Computed values

Within r²SCAN, RuOF [P42/m] is found to have a B_0 of 178 GPa.

Np-237 Mossbauer data on InNp₃Rb₃S₈ [R3̄m] was studied in r²SCAN+rVV10, where its neptunium isomer shift referenced to NpAl₂ equals 12 mm/s.